formula  symmetry  case  method  remark  result
scandium gold nitride (Sc3AuN)  Imma  temperature: 300, grain: 20, mass of: Au, mass: 45.0  Boltzmann equation in r²SCAN, with Au's mass set to 45  without scattering by electrons; metallic, and in good metals electrons carry most of the heat; the lattice part leaves out scattering by electrons, so may be too high  mean lattice thermal conductivity at 300 K by the Boltzmann equation in r2SCAN, with one element's mass changed 7.32 W/(m K); lattice thermal conductivity in its best direction at 300 K by the Boltzmann equation in r2SCAN, with one element's mass changed 7.69 W/(m K); lattice thermal conductivity in its worst direction at 300 K by the Boltzmann equation in r2SCAN, with one element's mass changed 6.99 W/(m K); ratio of the best direction's lattice thermal conductivity to the worst's at 300 K by the Boltzmann equation in r2SCAN, with one element's mass changed 1.10; mean lattice thermal conductivity with one isotope of each element at 300 K by the Boltzmann equation in r2SCAN, with one element's mass changed 7.32 W/(m K); lattice thermal conductivity along a at 300 K by the Boltzmann equation in r2SCAN, with one element's mass changed 6.99 W/(m K)
delafossite LuAgO2  -  temperature: 300, grain: 50, mass of: Lu, mass: 27.0  Boltzmann equation in r²SCAN, with Lu's mass set to 27  -  mean lattice thermal conductivity at 300 K by the Boltzmann equation in r2SCAN, with one element's mass changed 21.56 W/(m K); lattice thermal conductivity in its best direction at 300 K by the Boltzmann equation in r2SCAN, with one element's mass changed 21.61 W/(m K); lattice thermal conductivity in its worst direction at 300 K by the Boltzmann equation in r2SCAN, with one element's mass changed 21.48 W/(m K); ratio of the best direction's lattice thermal conductivity to the worst's at 300 K by the Boltzmann equation in r2SCAN, with one element's mass changed 1.01; mean lattice thermal conductivity with one isotope of each element at 300 K by the Boltzmann equation in r2SCAN, with one element's mass changed 21.72 W/(m K); mean width of the phonons, as a share of their frequency, at 300 K by the Boltzmann equation in r2SCAN, with one element's mass changed 2.76 %
Cu2CdGeSe3S  Cm  temperature: 300, mass of: Cd, mass: 65.4  Boltzmann equation in r²SCAN, with Cd's mass set to 65.4  -  mean lattice thermal conductivity at 300 K by the Boltzmann equation in r2SCAN, with one element's mass changed 4.01 W/(m K); lattice thermal conductivity in its best direction at 300 K by the Boltzmann equation in r2SCAN, with one element's mass changed 4.37 W/(m K); lattice thermal conductivity in its worst direction at 300 K by the Boltzmann equation in r2SCAN, with one element's mass changed 3.61 W/(m K); ratio of the best direction's lattice thermal conductivity to the worst's at 300 K by the Boltzmann equation in r2SCAN, with one element's mass changed 1.21; mean lattice thermal conductivity with one isotope of each element at 300 K by the Boltzmann equation in r2SCAN, with one element's mass changed 4.03 W/(m K); mean width of the phonons, as a share of their frequency, at 300 K by the Boltzmann equation in r2SCAN, with one element's mass changed 3.38 %
AuAsTe  C2/c  temperature: 300, mass of: As, mass: 121.8  Boltzmann equation in r²SCAN+rVV10, with As's mass set to 121.8  -  mean lattice thermal conductivity at 300 K by the Boltzmann equation in r2SCAN, with one element's mass changed 3.40 W/(m K); lattice thermal conductivity in its best direction at 300 K by the Boltzmann equation in r2SCAN, with one element's mass changed 4.63 W/(m K); lattice thermal conductivity in its worst direction at 300 K by the Boltzmann equation in r2SCAN, with one element's mass changed 1.72 W/(m K); ratio of the best direction's lattice thermal conductivity to the worst's at 300 K by the Boltzmann equation in r2SCAN, with one element's mass changed 2.69; mean lattice thermal conductivity with one isotope of each element at 300 K by the Boltzmann equation in r2SCAN, with one element's mass changed 3.42 W/(m K); mean width of the phonons, as a share of their frequency, at 300 K by the Boltzmann equation in r2SCAN, with one element's mass changed 0.86 %